crystal, symmetry, functional, result
TiNbNi2Cd2, P-3m1, DFT-PBEsol, unit cell volume (6 atoms) 90.37 Å³; volume per atom 15.06 Å³
AcMgPbI, R-3m, r²SCAN+rVV10, unit-cell volume (hexagonal axes) 898.8 Å³; number of formula units Z 6
In3PAsSb, P3m1, DFT-PBEsol, unit cell volume (6 atoms) 175.9 Å³; volume per atom 29.31 Å³
CsCl-type MgPd, -, DFT-r2SCAN, cell volume 31.40 Å³; number of atoms in the cell 2
InGaAlP3, P3m1, GFN1-xTB (tight binding), cell volume (Z = 1) 139.3 Å³
Ba2MoTcO6, Fm-3m, DFT-r2SCAN, unit cell volume (Z = 4) 527.2 Å³
ZrTaCoNi3, Cc, DFT-r2SCAN, volume of the unit cell (Z = 4) 315.3 Å³
AlTiTe3Cl, P-3m1, r²SCAN+D4, volume of the conventional unit cell 358.3 Å³; number of formula units Z 2
RbTaS3, P63mc, HSEsol, cell volume 259.0 Å³; number of atoms in the cell 10
Ti8C2N3, C2/m, DFT-r2SCAN, conventional cell volume (Z = 2) 306.8 Å³
Pb3W2N6, I4/mmm, DFT-PBEsol, unit cell volume (22 atoms) 332.5 Å³
Pt3(NH3)2(As2)3, P21/c, rev-vdW-DF2, volume of the conventional unit cell (Z = 2) 458.0 Å³; volume per atom 13.47 Å³